When CeCrGe<sub>3</sub> in P6<sub>3</sub>/mmc is calculated with r2SCAN, the unit-cell volume (Z = 2) is 192.5 Å³.
We ran r2SCAN on Y<sub>2</sub>Pd<sub>5</sub>Si<sub>2</sub> in P4/mmm and found that its unit-cell volume is 154.2 Å³, its number of formula units Z is 1 and its volume per atom is 17.13 Å³.
When LaTi<sub>2</sub>Si<sub>2</sub>N in I4/mmm is calculated with PBEsol, the unit-cell volume is 204.2 Å³, the number of formula units Z is 2 and the volume per atom is 17.01 Å³.
When La<sub>2</sub>OsPd in Amm2 is calculated with r2SCAN, the unit-cell volume (Z = 2) is 193.6 Å³.
When Zn<sub>5</sub>S<sub>4</sub>Se in I-4m2 is calculated with PET-OMat-S (machine-learned potential), the unit-cell volume is 417.1 Å³ and the number of atoms in the cell is 20.
We ran SOGGA on Na2SiO3 in Cmc21 and found that its unit-cell volume (Z = 4) is 309.2 Å³.
When NiCoSn4 in I422 is calculated with optB86b-vdW, the unit-cell volume is 222.1 Å³ and the number of formula units Z is 2.
When CsCl-type cobalt monoaluminide is calculated with HSE06, the unit-cell volume (Z = 1) is 22.18 Å³.